DFT results

[r2SCAN+rVV10 shifted to the HSE06 gap] C8H7F3O (P212121): static index of refraction (electronic only) = 1.64, ion-clamped dielectric constant = 2.67, RI at 589 nm = 1.67, long-wavelength Δn = 0.098, Δn(589 nm) = 0.109, Abbe number = 29
[r²SCAN] CuP2S6 (C2/c): bulk/shear modulus ratio = 2.16, longitudinal speed of sound = 4.20 km/s, v_t = 2.24 km/s, mean sound velocity v_m = 2.51 km/s, Debye temperature = 269 K, minimum lattice thermal conductivity = 0.63 W/m-K
[r²SCAN] Mo3FeS4 (P-1), 300 K: cubic anharmonic force as a percentage of the harmonic force at classical thermal displacements = 13, percent of heat-carrying phonon scattering due to four-phonon processes = 23, percentage contribution of tunneling to thermal conductivity = 13
[r²SCAN] Al6Ge5(01-12) slab (R-3c), Al termination above Ge, from the bulk band edges: E_vac − E_CBM = 4.17 eV
[r²SCAN] CoFe12Ge3 (Pm-3m) (remark: without LO-TO splitting): highest Γ-point phonon frequency = 303 cm⁻¹
[r²SCAN] Sr7Sn(BO3)6 (R-3), 119Sn Mössbauer spectrum: isomer shift (IS) at the Sn site relative to CaSnO3 or SnO2 = 0.05 mm/s, Sn quadrupole splitting = -0.30 mm/s, main component V_zz of the EFG tensor at Sn = 3.62 ×10²¹ V/m², Sn quadrupolar asymmetry parameter η_Q = 0.00
[r2SCAN+U] CeNaRb2Cl6 (Fm-3m): nearest-neighbour Na–Cl distance = 2.70 Å, nearest-neighbour Ce–Cl distance = 2.73 Å, nearest-neighbour Rb–Cl distance = 3.84 Å
[mBJ] SnSiO4 (P312), (0001) biaxial strain, ε = -1.5%: electron effective mass = 0.86 m0
[r²SCAN] Zn2Ag5Ca5 (C2/m): g(E_F) = 0.51 per eV per atom
[MACE-MPA-0 (machine-learned potential)] PtCo4Fe (F-43m): longitudinal wave velocity of the polycrystalline aggregate = 5.701 km/s, aggregate shear-wave velocity V_S = 3.000 km/s, Debye characteristic temperature from elastic data = 433.9 K
[r2SCAN with HSE06 band edges] RhSi contact to GaAs(100) (remark: this method failed a lab check: a barrier's change between two contacts on one III–V crystal; this method failed a lab check: a barrier's change between two nitrides or other such compounds on Si or Ge): Schottky barrier height for electrons = 0.67 eV, Schottky barrier height for holes = 0.56 eV
[GGA-PBEsol] Zn4CdS5 (R3m): static ε_r = 9.2
[r2SCAN+rVV10] amorphous 58.5SiO2–17Al2O3–24.6ZrO2 (mol%) (remark: a learned potential made the glass): density = 3.16 g/cc
[r²SCAN] MnAlCm3S7 (P63): Al quadrupolar coupling constant C_Q (absolute value) = 0.842 MHz, highest nuclear quadrupole resonance frequency of aluminum = 0.253 MHz
[SCAN] CrTiAg2S4 (P2/m) (remark: doubtful): total magnetic moment per atom = 0.25 μB/atom
[r2SCAN+rVV10] ZrTeS (P63mc): formation energy per atom = -1.42 eV per atom